Ni4RhCu4 (I4/mmm)
functional: DFT-r2SCAN
ρλ figure of merit along the worst transport axis: 8.35 ×10⁻¹⁶ Ω m²
transport spin polarisation: 50 %

Mg6PdPt (R-3m)
functional: DFT-r2SCAN
ρλ figure of merit along the worst transport axis: 12.1 ×10⁻¹⁶ Ω m²

Pd2RhTe6 (C2/m)
functional: r2SCAN+rVV10
ρλ figure of merit along the worst transport axis: 31.7 ×10⁻¹⁶ Ω m²

La2IrPd3Sb4 (P-4m2)
functional: DFT-r2SCAN
ρλ figure of merit along the worst transport axis: 35.7 ×10⁻¹⁶ Ω m²

ordered W0.5Mo0.5 (Cmmm)
functional: DFT-r2SCAN
ρλ figure of merit along the worst transport axis: 7.67 ×10⁻¹⁶ Ω m²

Ca2PtAu3Ga4 (P-4m2)
functional: DFT-r2SCAN
ρλ figure of merit along the worst transport axis: 65.0 ×10⁻¹⁶ Ω m²

ZnNiTe (R3m)
functional: r2SCAN+rVV10
ρλ figure of merit along the worst transport axis: 83.3 ×10⁻¹⁶ Ω m²

La3Pd4Si2 (C2/m)
functional: DFT-r2SCAN
ρλ figure of merit along the worst transport axis: 46.8 ×10⁻¹⁶ Ω m²

Bi3Te (Pmmn)
functional: r2SCAN+rVV10
ρλ figure of merit along the worst transport axis: 8.96 ×10⁻¹⁶ Ω m²

Sc4Rh2PtSn (R-3m)
functional: DFT-r2SCAN
ρλ figure of merit along the worst transport axis: 21.2 ×10⁻¹⁶ Ω m²

La2HfRh3As4 (P-4m2)
functional: DFT-r2SCAN
ρλ figure of merit along the worst transport axis: 222 ×10⁻¹⁶ Ω m²

Sc2IrAl8 (P4/mmm)
functional: DFT-r2SCAN
ρλ figure of merit along the worst transport axis: 26.2 ×10⁻¹⁶ Ω m²

Ti2Pd3 (Cmcm)
functional: DFT-r2SCAN
ρλ figure of merit along the worst transport axis: 22.4 ×10⁻¹⁶ Ω m²

Ag3Au2Zn (Cmmm)
functional: DFT-r2SCAN
ρλ figure of merit along the worst transport axis: 10.1 ×10⁻¹⁶ Ω m²

RhSnAs (P21/c)
functional: DFT-r2SCAN
ρλ figure of merit along the worst transport axis: 31.2 ×10⁻¹⁶ Ω m²

Mg8RuZn2 (C2/m)
functional: DFT-r2SCAN
ρλ figure of merit along the worst transport axis: 20.8 ×10⁻¹⁶ Ω m²

Eu2CdP2 (Cmc21)
functional: r2SCAN+rVV10
ρλ figure of merit along the worst transport axis: 636 ×10⁻¹⁶ Ω m²
transport spin polarisation: 100 %

Pd4BiSb (C2/m)
functional: DFT-r2SCAN
ρλ figure of merit along the worst transport axis: 12.4 ×10⁻¹⁶ Ω m²

CaLaCo4Si2 (P-6m2)
functional: DFT-r2SCAN
ρλ figure of merit along the worst transport axis: 46.8 ×10⁻¹⁶ Ω m²

La6NiRhIn2 (P-1)
functional: DFT-r2SCAN
ρλ figure of merit along the worst transport axis: 39.9 ×10⁻¹⁶ Ω m²

Ta3SiS6 (P63/mcm)
functional: DFT-r2SCAN
ρλ figure of merit along the worst transport axis: 155 ×10⁻¹⁶ Ω m²

ErIrGa (Pnma)
functional: DFT-r2SCAN
ρλ figure of merit along the worst transport axis: 40.7 ×10⁻¹⁶ Ω m²

CrGeOS (Amm2)
functional: r2SCAN+rVV10
ρλ figure of merit along the worst transport axis: 55.8 ×10⁻¹⁶ Ω m²

Sr2Ir5Ga4 (Fmmm)
functional: DFT-r2SCAN
ρλ figure of merit along the worst transport axis: 35.5 ×10⁻¹⁶ Ω m²

TiP3TeO12 (R3c)
functional: DFT-r2SCAN
ρλ figure of merit along the worst transport axis: 71.0 ×10⁻¹⁶ Ω m²

Zr4Co4Si7 (I4/mmm)
functional: DFT-r2SCAN
ρλ figure of merit along the worst transport axis: 44.3 ×10⁻¹⁶ Ω m²

Pd4PtAu (P4/mmm)
functional: DFT-r2SCAN
ρλ figure of merit along the worst transport axis: 11.4 ×10⁻¹⁶ Ω m²
transport spin polarisation: 12 %

DyFeC2 (Amm2)
functional: DFT-r2SCAN
ρλ figure of merit along the worst transport axis: 118 ×10⁻¹⁶ Ω m²

Rh2CuZn (P4/mmm)
functional: DFT-r2SCAN
ρλ figure of merit along the worst transport axis: 7.83 ×10⁻¹⁶ Ω m²
transport spin polarisation: 5 %

Mn2O3F (C2)
functional: r2SCAN+U
ρλ figure of merit along the worst transport axis: 265 ×10⁻¹⁶ Ω m²
transport spin polarisation: 100 %

Ca3Au2Bi3 (Cmcm)
functional: r2SCAN+rVV10
ρλ figure of merit along the worst transport axis: 37.6 ×10⁻¹⁶ Ω m²

Ni5AgGa4 (P4/mmm)
functional: DFT-r2SCAN
ρλ figure of merit along the worst transport axis: 10.2 ×10⁻¹⁶ Ω m²